Task: estimate the HSE06 hybrid DFT result for tetragonal Bi2 La1 Rh1 (P4/nmm).
Answer: largest sphere-integrated Rh moment magnitude 0.62 μ_B

Task: estimate the HSE06 hybrid DFT result for monoclinic Cr2 Ga1 Na3 O6 (C2/m).
Answer: largest sphere-integrated Cr moment magnitude 2.49 μ_B

Task: estimate the HSE06 hybrid DFT result for tetragonal F6 Li1 Ni1 Zn1 (P42nm).
Answer: largest sphere-integrated Ni moment magnitude 0.85 μ_B

Q: What does HSE06 hybrid DFT give for trigonal Nb1 Se2 Ta2 Te4 (P3m1)?
A: The largest sphere-integrated Nb moment magnitude is 0.64 μ_B and the largest sphere-integrated Ta moment magnitude is 0.42 μ_B.

Task: estimate the HSE06 hybrid DFT result for Sr2FeRuO6 (C2/m).
Answer: largest sphere-integrated Fe moment magnitude 3.98 μ_B, largest sphere-integrated Ru moment magnitude 1.62 μ_B and largest sphere-integrated O moment magnitude 0.19 μ_B

Task: estimate the HSE06 hybrid DFT result for triclinic As6 Fe7 O24 (P-1).
Answer: largest sphere-integrated Fe moment magnitude 4.00 μ_B and largest sphere-integrated O moment magnitude 0.12 μ_B

Task: estimate the HSE06 hybrid DFT result for orthorhombic Co1 F6 Fe1 Fr1 (Imma).
Answer: largest sphere-integrated Fe moment magnitude 4.11 μ_B, largest sphere-integrated Co moment magnitude 2.62 μ_B and largest sphere-integrated F moment magnitude 0.14 μ_B

Q: What does HSE06 hybrid DFT give for hexagonal Cs1 I11 Nb6 (P6322)?
A: The largest sphere-integrated Nb moment magnitude is 0.60 μ_B.